Calculated properties

With r2SCAN+rVV10, we obtain for a body-centered cubic Ta(110)/hexagonal AlN(11-20) stack, fit 2 (remark: this method failed a lab check: work of separation) a work of separation per unit area of 2.66 J m⁻². With r2SCAN+rVV10, we obtain for a trigonal Ta2C(10-10)/orthorhombic AuSn4(001) stack a work of separation per unit area of 3.03 J m⁻², a minimum interfacial distance of 2.36 Å and a contact potential difference (CPD) of -0.43 eV. Calculations on Fm-3m Cu(100) on I4/mmm Sr3Ti2O7(001) with r2SCAN+rVV10 (remark: this method failed a lab check: work of separation) yield a work of separation per unit area of 0.908 J m⁻². With r2SCAN+rVV10, we obtain for a tetragonal SnO2(100)/cubic FeSi(100) stack a work of separation per unit area of 1.80 J m⁻², a minimum interfacial distance of 1.68 Å and an interface dipole Δ of 1.78 eV. With r2SCAN+rVV10, we obtain for Na(110) on B-ended VB2(0001) (aluminium diboride structure) an interface separation energy of 2.03 J m⁻², a work of adhesion Wad (at most 2γ_metal) of 0.53 J m⁻², a Young contact angle θY of 0 ° and an interface spacing of 2.14 Å. Calculations on a face-centered cubic Au(100)/calcium ferrite-type SrIn2O4(100) stack with r2SCAN+rVV10 (remark: this method failed a lab check: work of separation) yield a work of separation per unit area of 1.52 J m⁻². Calculations on a tetragonal HfH2(112)/M-LiTa3O8(010) stack with r2SCAN+rVV10 (remark: this method failed a lab check: work of separation) yield a work of separation per unit area of 2.17 J m⁻². With r2SCAN+rVV10, we obtain for Cu(111) on N-ended TaN(0001) (tungsten carbide structure) an interface separation energy of 2.97 J m⁻², a work of adhesion Wad (at most 2γ_metal) of 2.97 J m⁻², a Young contact angle θY of 53.0 ° and an interface spacing of 1.59 Å. With r2SCAN+rVV10, we obtain for an orthorhombic CaTiO3(010)/t-HfO2(100) stack a work of separation per unit area of 1.96 J m⁻², a minimum interfacial distance of 1.89 Å and an interface dipole Δ of 0.973 eV. Calculations on a cubic ScPt3(111)/hexagonal V2AlC(0001) stack with r2SCAN+rVV10 yield a work of separation per unit area of 5.52 J m⁻², a minimum interfacial distance of 2.64 Å and a contact potential difference (CPD) of -0.08 eV. Calculations on Cr(110) on a baddeleyite-type HfO2(−111) substrate with r2SCAN+rVV10 (remark: this method failed a lab check: a work of adhesion's change between two substrates) yield an interface separation energy of 2.07 J m⁻², a work of adhesion Wad (at most 2γ_metal) of 2.07 J m⁻² and a Young contact angle θY of 110 °. With r2SCAN+rVV10, we obtain for a polar orthorhombic ZrO2(210)/tetragonal CuGaS2(101) stack a work of separation per unit area of 0.99 J m⁻², a minimum interfacial distance of 1.92 Å and an interface dipole Δ of -1.65 eV. Calculations on TiN(001) on a KCl(110) substrate with r2SCAN+rVV10 (remark: this method failed a lab check: a work of adhesion's change between two substrates) yield an interface separation energy of 0.37 J m⁻², a work of adhesion Wad (at most 2γ_metal) of 0.37 J m⁻² and a Young contact angle θY of 142 °. Calculations on Zn(0001) on a GaN(11−20) substrate with r2SCAN+rVV10 (remark: this method failed its lab check) yield an interface separation energy of 1.15 J m⁻², a work of adhesion Wad (at most 2γ_metal) of 1.15 J m⁻² and a Young contact angle θY of 10 °. Calculations on a rosiaite-type PbSb2O6(10-11)/anosovite-type Ta3N5(001) stack with r2SCAN+rVV10 yield a work of separation per unit area of 2.09 J m⁻², a minimum interfacial distance of 2.01 Å and an interface dipole Δ of 0.668 eV. With r2SCAN+rVV10, we obtain for Zn(0001) on a ZnAl2O4(001) substrate (remark: this method failed a lab check: a work of adhesion's change between two substrates) an interface separation energy of 0.52 J m⁻², a work of adhesion Wad (at most 2γ_metal) of 0.52 J m⁻² and a Young contact angle θY of 95 °. Calculations on Ru(0001) on an IrO2(110) substrate with r2SCAN+rVV10 (remark: this method failed its lab check) yield an interface separation energy of 2.95 J m⁻², a work of adhesion Wad (at most 2γ_metal) of 2.95 J m⁻² and a Young contact angle θY of 95 °. Calculations on a hexagonal BaNiO3(11-20)/rhombohedral B(01-12) stack with r2SCAN+rVV10 yield a work of separation per unit area of 3.59 J m⁻², a minimum interfacial distance of 1.34 Å and an interface dipole Δ of -0.94 eV. With r2SCAN+rVV10, we obtain for Pm-3m NdZn(110) on R-3m BaSiF6(11-20) (remark: this method failed a lab check: work of separation) a work of separation per unit area of 0.49 J m⁻². Calculations on P63/mmc WSe2(0001) on I-42m Ag2ZnSnS4(001) with r2SCAN+rVV10 yield a work of separation per unit area of 0.40 J m⁻², a minimum interfacial distance of 2.72 Å and an interface dipole Δ of -0.50 eV. With r2SCAN+rVV10, we obtain for a NiAs-type RhTe(10-11)/α-CaF2(111) stack (remark: this method failed a lab check: work of separation) a work of separation per unit area of 0.335 J m⁻². Calculations on a tetragonal MoB(001)/tetragonal InGaP2(112) [zincblende (110)] stack with r2SCAN+rVV10 (remark: this method failed a lab check: work of separation) yield a work of separation per unit area of 2.01 J m⁻². With r2SCAN+rVV10, we obtain for a tetragonal Zr5Te4(100)/cubic FeSi(110) stack (remark: this method failed a lab check: work of separation) a work of separation per unit area of 1.98 J m⁻². Calculations on Pnma Cd2GeAs4(001) on P21/c La2SiO5(100) with r2SCAN+rVV10 yield a work of separation per unit area of 0.51 J m⁻², a minimum interfacial distance of 2.23 Å and an interface dipole Δ of 1.23 eV.